Simulation summary

## Au$_2$BaGaZn (I$\bar{4}$m2)
r2SCAN results
average volume per atom: 23.0 A^3/atom

## Au$_2$CuFeO$_6$ (C2/c)
r2SCAN+U results
average volume per atom: 11.6 A^3/atom

## SiBiTe3 (R-3)
HSE06+D3(BJ) results
average volume per atom: 30.9 A^3/atom

## La2Ag2Al3 (Cmcm)
r2SCAN results
average volume per atom: 23.6 A^3/atom

## B20 ruthenium monosilicide, -1.5% uniaxial strain along [001]
HSE06 results
average volume per atom: 12.8 A^3/atom

## TaV (P4/mmm), 3 + 3 superlattice
PBEsol results
average volume per atom: 15.4 A^3/atom

## Ru2FeNiAl4 (P4mm)
PET-OMat-S (machine-learned potential) results
average volume per atom: 12.8 A^3/atom

## TaP2 (C2/m)
PBEsol results
average volume per atom: 15.6 A^3/atom

## Cd$_{0.95}$Sn$_{0.05}$Se (P6$_3$mc), statistically disordered mixed crystal
r2SCAN+rVV10 results
average volume per atom: 28.6 A^3/atom

## CoF$_6$MgTl$_2$ (Fm$\bar{3}$m)
r2SCAN+U results
average volume per atom: 13.9 A^3/atom

## AlFO$_3$Te (P2$_1$/c)
r2SCAN results
average volume per atom: 12.2 A^3/atom

## Ca$_3$N$_4$ (P$\bar{1}$), no spin
r2SCAN results
average volume per atom: 15.2 A^3/atom

## cubic perovskite barium zirconium sulfide
LDA results
average volume per atom: 24.1 A^3/atom

## Zr2Co2Ni (Immm), +1.6% biaxial strain in the (001) plane
EAM (force field) results
average volume per atom: 15.3 A^3/atom

## chalcopyrite CuBSe2 (I-42d), at 12 GPa
PET-OMAD-S (machine-learned potential) results
average volume per atom: 15.0 A^3/atom

## Bi$_2$CuZr$_6$ (P$\bar{6}$2m)
r2SCAN results
average volume per atom: 22.4 A^3/atom

## Ga$_3$V$_2$ (P$\bar{1}$)
PET-MAD-S 1.6 (machine-learned potential) results
average volume per atom: 14.3 A^3/atom

## ZnSnN$_2$ (zinc tin nitride) (R3m)
PET-MAD-S 1.6 (machine-learned potential) results
average volume per atom: 13.6 A^3/atom

## GaPd$_2$Y (P6$_3$/mmc)
r2SCAN results
average volume per atom: 18.6 A^3/atom

## CeFe2H6 (P6/mmm)
r2SCAN results
average volume per atom: 8.5 A^3/atom

## Cr$_2$NbO$_8$Ti (C222)
PBEsol results
average volume per atom: 11.3 A^3/atom

## AsTe (Fm$\bar{3}$m), +0.5% uniaxial strain along [001]
MACE-MPA-0 (machine-learned potential) results
average volume per atom: 26.0 A^3/atom

## AgPt$_2$SnSr (I$\bar{4}$m2)
LDA results
average volume per atom: 21.2 A^3/atom

## Be$_3$HgS$_3$Se (R3m)
PET-MAD-S 1.6+D3(BJ) (machine-learned potential) results
average volume per atom: 17.1 A^3/atom

## Ti4CO2 (R-3m)
r2SCAN+rVV10 results
average volume per atom: 10.9 A^3/atom

## Cd2WVN4 (P-6m2)
r2SCAN results
average volume per atom: 11.1 A^3/atom

## Ir$_{12}$MnRh$_3$ (P4/mmm)
r2SCAN results
average volume per atom: 14.0 A^3/atom

## SrNi2Si2 (I4/mmm), -2.4% biaxial strain in the (001) plane
r2SCAN results
average volume per atom: 16.5 A^3/atom

## HgI$_6$MnTi (P312)
r2SCAN+U+rVV10 results
average volume per atom: 34.4 A^3/atom

## Bi$_{17}$BrEuSb$_6$Se$_{35}$ (Pm)
r2SCAN+rVV10 results
average volume per atom: 29.4 A^3/atom

## Nowotny–Juza lithium zinc arsenide, at 1.5 GPa
PBEsol results
average volume per atom: 16.5 A^3/atom

## Be$_{12}$Ta (I4/mmm)
r2SCAN results
average volume per atom: 8.6 A^3/atom